Computed values

C5Ge2Sn (space group R3m) was studied in optB88-vdW, where its D(E) averaged from about 0.2 eV below to about 0.2 eV above EF equals 0.101 states/eV per atom. MnO4Rh (space group I4_1md) was studied in r2SCAN+U, where its ε2 at 0.5 eV excluding the intraband (Drude) term equals 15, its ε2 at 0.75 eV excluding the intraband (Drude) term equals 13, its ε2 at 1 eV excluding the intraband (Drude) term equals 11, its ε2 at 1.25 eV excluding the intraband (Drude) term equals 7.5, its ε2 at 1.5 eV excluding the intraband (Drude) term equals 7.4 and its ε2 at 2 eV excluding the intraband (Drude) term equals 8.0. Within Boltzmann equation in r2SCAN, Sc3CrO6 (space group R-3) (temperature: 300) is found to have a mean relative phonon linewidth at room temperature (r2SCAN) of 0.9 % and a relative coherence contribution to the lattice thermal conductivity at room temperature (BTE, r2SCAN) of 3.71 %. CoMoTaTi (space group P4mm) was studied in DFT (r2SCAN), where its abs(m_spin) on Ti (SOC) equals 0.18 Bohr magnetons and its abs(m_spin) on Co (SOC) equals 1.33 Bohr magnetons. Within r2SCAN+rVV10 with HSE06 band edges, P63/mmc MoS2(0001) on P-1 Nb2Se9(010) is found to have a valence band offset of MoS2 with respect to Nb2Se9 of 0.23 eV and a conduction band offset of MoS2 with respect to Nb2Se9 of 0.18 eV. Co2PdSe4 (space group C2/m) was studied in hybrid DFT (HSE06), where its calculated band-gap energy equals 0.00 eV. In2LiRh (space group Fm-3m) was studied in DFT (r2SCAN), where its formation energy per atom equals -0.50 eV atom⁻¹. Within r2SCAN+U shifted to the HSE06 gap, NaLi2Mn(CO3)(PO4) (space group P-1) is found to have an index of refraction at 28° to the b-axis for a wavelength of 589 nm of 1.56, a refractive index at 589 nm for light polarized at 26° to a of 1.63 and a n (λ = 589 nm, E at 27° to c) of 1.63. A F monovacancy (V_F) in Al3Cs2F12Li (space group R-3m) (Wyckoff position 18h (0.14, 0.86, 0.93)) was studied in r2SCAN with HSE06 band edges, where its trap level Et − Ev (0/+1) equals 7.41 eV, its trap depth Ec − Et (0/+1) equals 2.20 eV, its trap level Et − Ev (−1/0) equals 8.38 eV and its trap depth Ec − Et (−1/0) equals 1.24 eV. Within DFT (r2SCAN), pyrite-type MgSe2 (space group Pa-3) (at 300 K) is found to have a phonon frequency below which 50% of the heat is carried of 65 cm-1 and a phonon frequency below which 90% of the heat is carried of 104 cm-1. AgCuPdPt (space group R3m) was studied in DFT (r2SCAN), where its unscreened Drude plasma frequency ħω_p equals 6.50 eV, its minimum unscreened plasma energy over polarizations equals 5.20 eV, its plasmonic quality factor −ε1/ε2 at 633 nm equals 0.42, its solar absorptance of an opaque sample equals 32 %, its visible transmittance T_vis at a film thickness of 10 nm equals 25 % and its spectral width of the indefinite-permittivity range equals 0.00 eV. Within hybrid DFT (HSE06), AuIn5Se8 (space group F-43m) is found to have a calculated electronic band gap Eg with SOC included of 0.00 eV. Within HSE06 + SOC, the CdSe/InAs interface (substrate: CdSe(110)) (remark: this method failed a lab check: barrier for electrons) is found to have a conduction band offset of InAs with respect to CdSe of -0.315 eV. Within DFT (r2SCAN), Cu5InZn7 (space group Imm2) is found to have an ε2 at 0.5 eV excluding the intraband (Drude) term of 79, an ε2 at 0.75 eV excluding the intraband (Drude) term of 112, an ε2 at 1 eV excluding the intraband (Drude) term of 96, an ε2 at 1.25 eV excluding the intraband (Drude) term of 91, an ε2 at 1.5 eV excluding the intraband (Drude) term of 59 and an ε2 at 2 eV excluding the intraband (Drude) term of 24. ordered Ca0.8Sr0.2O (space group I4/m) was studied in AM05 (remark: doubtful), where its electron effective mass equals 0.55 m_0. Within r2SCAN with HSE06 band edges, P replacing Ta (P_Ta) in N5Ta3 (space group Cmcm) (8f (0, 0.13, 0.56)) is found to have a no. of unpaired electrons for defect charge +4 of 0.00, a no. of unpaired electrons for defect charge +3 of 1, a no. of unpaired electrons for defect charge +2 of 0.00 and a no. of unpaired electrons for defect charge 0 of 0.00.